CaRuB4 [No. 65] by r2SCAN -> shear modulus of elasticity 177 GPa, elastic modulus (E) 411 GPa, Poisson's ratio 0.16, mass density 5.04 g/cm3, inverse volume compressibility 201 GPa, elastic anisotropy (universal index) 0.02